According to HSE06 hybrid DFT, the (H_i + V_O) complex in hexagonal lanthanum(III) oxide (P-3m1) (remark: the atom fills the vacancy) has an E_bind for Fermi energy at mid-gap (energy cost of separating the pair) of 0.32 eV and an E_bind for neutral pair from neutral constituents (energy cost of separating the pair) of 2.90 eV.
According to HSE06 hybrid DFT, a vacancy of Ga next to interstitial F in wurtzite GaN (P63mc) (remark: v_Ga–F_i can rearrange into a lower defect; F_i can rearrange into a lower defect) has an E_bind for Fermi energy at the valence band edge (energy cost of separating the pair) of 2.58 eV and an E_bind for Fermi energy at mid-gap (energy cost of separating the pair) of 1.89 eV.